Computed values

HSE06+SOC gives valence-band holes in Bi1 Cl2 Cu1 S1 [#63] a Seebeck coefficient (1e+18 cm⁻³ doping, 300 K) of 638 μV/K, a Seebeck coefficient (1e+19 cm⁻³ doping, 300 K) of 442 μV/K, a Seebeck coefficient (1e+20 cm⁻³ doping, 300 K) of 255 μV/K and a Seebeck coefficient (1e+21 cm⁻³ doping, 300 K) of 105 μV/K.